Simulation summary

Ag<sub>3</sub>Al<sub>4</sub>InSr<sub>2</sub> in P-4m2, #115
functional: DFT (r2SCAN)
⟨V<sub>Bader</sub>⟩(Sr): 19.7 Å^3
⟨V<sub>Bader</sub>⟩(Ag): 30.5 Å^3
⟨V<sub>Bader</sub>⟩(In): 28.8 Å^3
⟨V<sub>Bader</sub>⟩(Al): 16.5 Å^3

Co<sub>8</sub>Zn<sub>3</sub>Zr in P3m1, #156
functional: DFT (r2SCAN)
⟨V<sub>Bader</sub>⟩(Zr): 13.0 Å^3
⟨V<sub>Bader</sub>⟩(Co): 12.5 Å^3
⟨V<sub>Bader</sub>⟩(Zn): 12.8 Å^3

Ti3VFe8 in R3m
functional: DFT (r2SCAN)
⟨V<sub>Bader</sub>⟩(Ti): 10.8 Å^3
⟨V<sub>Bader</sub>⟩(V): 12.2 Å^3
⟨V<sub>Bader</sub>⟩(Fe): 14.1 Å^3

GaHfMg<sub>2</sub>Rh<sub>4</sub> in P4/mmm, #123
functional: DFT (r2SCAN)
⟨V<sub>Bader</sub>⟩(Mg): 5.0 Å^3
⟨V<sub>Bader</sub>⟩(Hf): 12.6 Å^3
⟨V<sub>Bader</sub>⟩(Rh): 20.9 Å^3
⟨V<sub>Bader</sub>⟩(Ga): 12.8 Å^3

F<sub>6</sub>GaRb<sub>2</sub>Tl in Fm-3m, #225
functional: DFT (r2SCAN)
⟨V<sub>Bader</sub>⟩(Rb): 27.5 Å^3
⟨V<sub>Bader</sub>⟩(Tl): 26.2 Å^3
⟨V<sub>Bader</sub>⟩(Ga): 6.4 Å^3
⟨V<sub>Bader</sub>⟩(F): 15.9 Å^3

Ca<sub>8</sub>SSb<sub>5</sub> in I-4, #82
functional: r2SCAN+rVV10
⟨V<sub>Bader</sub>⟩(Ca): 15.2 Å^3
⟨V<sub>Bader</sub>⟩(Sb): 49.1 Å^3
⟨V<sub>Bader</sub>⟩(S): 37.2 Å^3

Al<sub>2</sub>IrPd in P4/mmm, #123
functional: DFT (r2SCAN)
⟨V<sub>Bader</sub>⟩(Ir): 24.1 Å^3
⟨V<sub>Bader</sub>⟩(Pd): 20.8 Å^3
⟨V<sub>Bader</sub>⟩(Al): 5.3 Å^3

Hf2Rh5Au in Pbam
functional: DFT (r2SCAN)
⟨V<sub>Bader</sub>⟩(Hf): 11.8 Å^3
⟨V<sub>Bader</sub>⟩(Rh): 16.2 Å^3
⟨V<sub>Bader</sub>⟩(Au): 18.4 Å^3

NaSrAg2Te4 in I4mm
functional: r2SCAN+rVV10
⟨V<sub>Bader</sub>⟩(Na): 10.3 Å^3
⟨V<sub>Bader</sub>⟩(Ag): 21.2 Å^3
⟨V<sub>Bader</sub>⟩(Sr): 19.5 Å^3
⟨V<sub>Bader</sub>⟩(Te): 37.6 Å^3

Ga<sub>3</sub>Ta<sub>5</sub> in I4/mcm, #140
functional: DFT (r2SCAN)
⟨V<sub>Bader</sub>⟩(Ta): 16.8 Å^3
⟨V<sub>Bader</sub>⟩(Ga): 16.4 Å^3

BBiHf<sub>2</sub> in R-3m, #166
functional: DFT (r2SCAN)
⟨V<sub>Bader</sub>⟩(Hf): 14.7 Å^3
⟨V<sub>Bader</sub>⟩(B): 17.2 Å^3
⟨V<sub>Bader</sub>⟩(Bi): 31.1 Å^3

PdPt<sub>3</sub>W<sub>2</sub> in Pmm2, #25
functional: DFT (r2SCAN)
⟨V<sub>Bader</sub>⟩(W): 13.3 Å^3
⟨V<sub>Bader</sub>⟩(Pd): 14.5 Å^3
⟨V<sub>Bader</sub>⟩(Pt): 16.5 Å^3

silver gold telluride Ag8AuTe6 in No. 148
functional: r2SCAN+rVV10
⟨V<sub>Bader</sub>⟩(Ag): 19.0 Å^3
⟨V<sub>Bader</sub>⟩(Au): 22.3 Å^3
⟨V<sub>Bader</sub>⟩(Te): 31.2 Å^3

Sr2MnPt3Ge4 in P-4m2
functional: DFT (r2SCAN)
⟨V<sub>Bader</sub>⟩(Sr): 17.8 Å^3
⟨V<sub>Bader</sub>⟩(Mn): 14.5 Å^3
⟨V<sub>Bader</sub>⟩(Pt): 25.0 Å^3
⟨V<sub>Bader</sub>⟩(Ge): 18.2 Å^3

Cu<sub>4</sub>Sc<sub>3</sub> in I4/mmm, #139
functional: DFT (r2SCAN)
⟨V<sub>Bader</sub>⟩(Sc): 13.0 Å^3
⟨V<sub>Bader</sub>⟩(Cu): 18.4 Å^3

MnPZr in P2<sub>1</sub>/m, #11
functional: DFT (r2SCAN)
⟨V<sub>Bader</sub>⟩(Zr): 13.7 Å^3
⟨V<sub>Bader</sub>⟩(Mn): 12.4 Å^3
⟨V<sub>Bader</sub>⟩(P): 18.9 Å^3

In<sub>3</sub>Mg<sub>5</sub>Zn<sub>3</sub> in P1, #1
functional: DFT (r2SCAN)
⟨V<sub>Bader</sub>⟩(Mg): 7.5 Å^3
⟨V<sub>Bader</sub>⟩(Zn): 30.5 Å^3
⟨V<sub>Bader</sub>⟩(In): 32.7 Å^3

AgLa<sub>6</sub>Rh<sub>4</sub> in Cmcm, #63
functional: DFT (r2SCAN)
⟨V<sub>Bader</sub>⟩(La): 25.1 Å^3
⟨V<sub>Bader</sub>⟩(Rh): 29.8 Å^3
⟨V<sub>Bader</sub>⟩(Ag): 37.1 Å^3

Co<sub>2</sub>CsP<sub>2</sub> in I4/mmm, #139
functional: DFT (r2SCAN)
⟨V<sub>Bader</sub>⟩(Cs): 31.2 Å^3
⟨V<sub>Bader</sub>⟩(Co): 11.9 Å^3
⟨V<sub>Bader</sub>⟩(P): 21.6 Å^3

Sr4V3O10 in Immm
functional: r2SCAN+U
⟨V<sub>Bader</sub>⟩(Sr): 15.6 Å^3
⟨V<sub>Bader</sub>⟩(V): 6.7 Å^3
⟨V<sub>Bader</sub>⟩(O): 12.5 Å^3

HOU in F-43m, #216
functional: DFT (r2SCAN)
⟨V<sub>Bader</sub>⟩(U): 19.6 Å^3
⟨V<sub>Bader</sub>⟩(O): 13.3 Å^3
⟨V<sub>Bader</sub>⟩(H): 7.9 Å^3

NiSi<sub>3</sub>Y<sub>3</sub> in Imm2, #44
functional: DFT (r2SCAN)
⟨V<sub>Bader</sub>⟩(Y): 16.4 Å^3
⟨V<sub>Bader</sub>⟩(Ni): 18.3 Å^3
⟨V<sub>Bader</sub>⟩(Si): 25.0 Å^3

Cu12Al3Ge in P4/mmm
functional: DFT (r2SCAN)
⟨V<sub>Bader</sub>⟩(Cu): 13.1 Å^3
⟨V<sub>Bader</sub>⟩(Al): 7.2 Å^3
⟨V<sub>Bader</sub>⟩(Ge): 14.7 Å^3

CuNi<sub>6</sub>Pt<sub>5</sub> in Immm, #71
functional: DFT (r2SCAN)
⟨V<sub>Bader</sub>⟩(Ni): 10.1 Å^3
⟨V<sub>Bader</sub>⟩(Pt): 16.4 Å^3
⟨V<sub>Bader</sub>⟩(Cu): 10.6 Å^3